Calculated properties

* MgHgS2 in #115: PET-OMat-S+D3(BJ) (machine-learned potential) volume of the unit cell 95.89 Å³, number of formula units Z 1, volume per atom 23.97 Å³
* Hf5Zr3O4 in #8: DFT (r2SCAN) unit-cell volume 371.6 Å³, number of formula units Z 2, volume per atom 15.48 Å³
* HfSi2O6 in #15: MACE-MPA-0 (machine-learned potential) volume of the conventional unit cell (Z = 4) 466.5 Å³, volume per atom 12.96 Å³
* Na3LiH4 in #221: DFT-PBEsol unit cell volume 100.2 Å³, number of atoms in the cell 8
* In5GaAs4N2 in P1: MACE-MPA-0 (machine-learned potential) volume of the unit cell 277.4 Å³, number of formula units Z 1
* Ti4NbRu5 in #83: MACE-MPA-0 (machine-learned potential) unit cell volume 148.5 Å³, number of atoms in the cell 10
* C15 YNi2: DFT (r2SCAN) unit cell volume (24 atoms) 361.2 Å³, volume per atom 15.05 Å³
* In5Al2P4As3 in #160: DFT-PBE volume of the conventional unit cell (hexagonal axes, 42 atoms) 1091 Å³
* K2Ge(PO4)2 in #147: r2SCAN+rVV10 volume of the conventional unit cell (13 atoms) 178.6 Å³
* elemental gallium-I: DFT (r2SCAN) conventional cell volume (8 atoms) 153.2 Å³
* Nb3S4 in #176: PET-MAD-S 1.6 (machine-learned potential) conventional cell volume 273.8 Å³, number of atoms in the cell 14, volume per atom 19.56 Å³
* lithium metaborate in #4: DFT (r2SCAN) volume of the unit cell (8 atoms) 74.96 Å³
* Ni3In2Bi in #187: DFT-PBEsol unit cell volume 105.1 Å³, number of atoms in the cell 6
* Ta3PdAu2Zn6 in Cmmm: r2SCAN+rVV10 conventional cell volume (24 atoms) 365.7 Å³
* ZnGaBi in F-43m: SevenNet-0 (machine-learned potential) cell volume 306.3 Å³, number of atoms in the cell 12
* LaCu2Pt3 in #65: DFT-PBEsol unit cell volume 203.6 Å³, number of formula units Z 2